{"compound": "C2 Sc1 W1", "space_group": "P6_3/mmc", "method": "r2SCAN meta-GGA", "net magnetization [μ_B/atom]": 0.00}
{"compound": "Ba1 Cu2 Si1", "space_group": "P6_3/mmc", "method": "r2SCAN+rVV10", "net magnetization [μ_B/atom]": 0.00}
{"compound": "HfTc2Al", "space_group": "Fm-3m", "method": "linear response in PBEsol", "dimensionless e-ph coupling constant": 0.84}
{"compound": "B2 Li3 O6 Sb1", "space_group": "P2_1/c", "method": "r2SCAN meta-GGA", "mean atomic volume [Å^3/atom]": 10.4}
{"compound": "Au1 F1 Hg2 Se2", "space_group": "C2/m", "method": "HSE06 hybrid DFT", "calculated E_g (direct) [eV]": 3.50}
{"compound": "Cr1 Fe2 O4", "space_group": "Cmc2_1", "method": "r2SCAN+U", "calculated band gap [eV]": 0.75}
{"compound": "Ag2 K1 S4 Sb1", "space_group": "I-42m", "method": "r2SCAN meta-GGA", "static dielectric constant κ": 9.8}
{"compound": "La3 O1 Pb1", "space_group": "Pm-3m", "system": "(221) slab", "method": "r2SCAN meta-GGA", "specific surface energy [J/m^2]": 0.90}